Calculated properties

CuAlCl4 [P-42c] by rev-vdW-DF2 -> net magnetic moment 0.00 μB/formula unit
Bi2CoCrO6 [P4mm] by DFT (PBE) (remark: another spin order may be lower) -> total magnetic moment per formula unit 2.93 μB
Ta8W7As4 [I4/mmm] by DFT (r2SCAN) -> magnetic moment per formula unit 0.00 μB
Na4Ni2O5 [C2] by DFT (r2SCAN) -> total magnetic moment per formula unit 0.00 μB
Er2O2Se [P-3m1] by DFT (r2SCAN) (remark: 4f moments left out) -> magnetic moment per formula unit 0.00 μB
Al3BiTe6 [P622] by r2SCAN+rVV10 -> net moment per formula unit 0.00 μB
CsO3P [P2_1/c] by r2SCAN+rVV10 -> total magnetic moment 0.00 μB/formula unit
Ba8Y3Pt4O18 [Pm-3m] by DFT (r2SCAN) -> net magnetic moment 1.00 μB per formula unit
cubic Al3Pu by DFT (PBEsol) (remark: not the ground state) -> magnetic moment 5.46 μB per formula unit
F2OPb2 [P-3m1] by DFT (r2SCAN) -> magnetic moment per formula unit 0.00 μB
NPtTi3 [R-3c] by r2SCAN+rVV10 -> magnetic moment 0.00 μB per formula unit
B4Yb [P4/mbm] by r2SCAN+rVV10 (remark: the magnetic order is undecided) -> magnetic moment 0.00 μB/formula unit
As4Se8Si [C2] by r2SCAN+rVV10 -> net moment 0.00 μB/formula unit
BBeNi2W2 [Pmn2_1] by DFT (r2SCAN) -> magnetic moment 0.00 μB/formula unit
B2GeMn5 [I4/mcm] by DFT (r2SCAN) -> magnetic moment per formula unit 10.61 μB
CaMgMnO4 [Fmm2] by DFT (PBEsol) -> total spin moment 0.00 μB per formula unit
MoTi3 [Fm-3m] by LDA (VWN) -> total spin moment 0.00 μB per formula unit
Co3Mn2Si [Cmmm] by DFT (r2SCAN) -> net moment m per formula unit 9.13 Bohr magnetons
AlC2GeMn4 [P-6m2] by r2SCAN+rVV10 -> net moment 0.00 μB/formula unit
IrLaO3 [Pnma] by r2SCAN+rVV10 -> magnetic moment per formula unit 0.00 μB
Se2Th [Fm-3m] by DFT (r2SCAN) -> magnetic moment 0.00 μB per formula unit
BrCl5Fr2Mn2 [Amm2] by AM05+U (remark: not the ground state) -> total spin moment 10.0 μB per formula unit
Ni2O9V4 [Cc] by r2SCAN+U (remark: the magnetic order is undecided) -> total spin moment 2.00 μB/formula unit
CaCdHInOS3 [R-3m] by HSE06+D3 -> magnetic moment 0.00 μB per formula unit